Simulation summary

Q: What does r2SCAN, at 0 K, by one route give for layered perovskite strontium pyroniobate (Cmc2₁)?
A: The spontaneous polarization is 28.2 μC/cm2.
As measured, it has a spontaneous polarisation of 9 μC/cm² (298 K).